Au₇Cd₁₂K₂ (P6̄); r2SCAN meta-GGA; shear modulus: 9 GPa; Young's modulus: 24 GPa
Y2PdAg3 (Pmm2); r2SCAN meta-GGA; shear modulus: 9.5 GPa; Young's modulus: 27.3 GPa; Poisson ratio: 0.44; density: 7.79 g/cm³; hydrostatic bulk modulus: 69.8 GPa; universal anisotropy index: 26
BiHMgSr (P4/nmm); r2SCAN meta-GGA; shear modulus: 24.8 GPa; Young's modulus: 60.3 GPa; Poisson ratio: 0.22; density: 5.52 g/cm³; hydrostatic bulk modulus: 34.1 GPa; universal anisotropy index: 0.56
Tb2Ni12P7 (P-6); r2SCAN meta-GGA; shear modulus: 79.5 GPa; Young's modulus: 209 GPa; Poisson ratio: 0.31; density: 8.02 g/cm³; hydrostatic bulk modulus: 186 GPa; universal anisotropy index: 0.02
BaHfK₃Nb₆O₂₁Rb₃ (R3); r2SCAN meta-GGA; shear modulus: 46 GPa; Young's modulus: 123 GPa
Hf2CuAs4 (P-4m2); r2SCAN meta-GGA; shear modulus: 59.3 GPa; Young's modulus: 152 GPa; Poisson ratio: 0.28; density: 9.37 g/cm³; hydrostatic bulk modulus: 113 GPa; universal anisotropy index: 0.38
Ag₂HgSSe₃Sn (P1); r²SCAN+rVV10; shear modulus: 13 GPa; Young's modulus: 34 GPa
O₅SiTm₂ (P1̄); r2SCAN meta-GGA; shear modulus: 76 GPa; Young's modulus: 195 GPa
BaBiO₅V (P1̄); r2SCAN meta-GGA; shear modulus: 22.2 GPa; Young's modulus: 54.1 GPa; Poisson ratio: 0.22; density: 5.74 g/cm³; hydrostatic bulk modulus: 29.2 GPa; universal anisotropy index: 3.3
NASICON-type MnO₂₄P₆Ti₄; r²SCAN+U; shear modulus: 57.3 GPa; Young's modulus: 148 GPa; Poisson ratio: 0.29; density: 3.04 g/cm³; hydrostatic bulk modulus: 112 GPa; universal anisotropy index: 0.29; vs experiment: density = 3.083 g/cm³ (single crystal, calculated from X-ray cell, X-ray diffraction)
AlInSe₃TeZn (P1); r²SCAN+rVV10; shear modulus: 21.8 GPa; Young's modulus: 55.5 GPa; Poisson ratio: 0.27; density: 5.05 g/cm³; hydrostatic bulk modulus: 40.2 GPa; universal anisotropy index: 1.2
Bi₄Ni₃O₁₆Zn₃ (P2₁/c); r²SCAN+U; shear modulus: 51 GPa; Young's modulus: 132 GPa
As₂Cd (Pna2₁); r²SCAN+rVV10; shear modulus: 22.0 GPa; Young's modulus: 57.8 GPa; Poisson ratio: 0.32; density: 5.37 g/cm³; hydrostatic bulk modulus: 52.5 GPa; universal anisotropy index: 0.25; vs experiment: As2Cd (tetragonal, I4122): density = 5.8 g/cm³
C₅H₈FNO₂ (P2₁2₁2₁); r²SCAN+rVV10; shear modulus: 10.7 GPa; Young's modulus: 28.0 GPa; Poisson ratio: 0.30; density: 1.65 g/cm³; hydrostatic bulk modulus: 22.6 GPa; universal anisotropy index: 1.9
Au₄Ga₇Y₃ (C2/m); r2SCAN meta-GGA; shear modulus: 47.2 GPa; Young's modulus: 122 GPa; Poisson ratio: 0.30; density: 9.61 g/cm³; hydrostatic bulk modulus: 99.3 GPa; universal anisotropy index: 0.27
LiMnO₄ (Cmcm); r2SCAN meta-GGA; shear modulus: 23.0 GPa; Young's modulus: 55.8 GPa; Poisson ratio: 0.21; density: 2.93 g/cm³; hydrostatic bulk modulus: 29.7 GPa; universal anisotropy index: 0.54